Computed values

Within DFT (r2SCAN), In$_{2}$MgTe$_{12}$Zn$_{9}$ in R3m is found to have a net moment of 0.00 μB/formula unit.
As$_{3}$Fe in P$\bar{1}$ was studied in DFT (r2SCAN), where its total spin moment per formula unit equals 0.00 μB.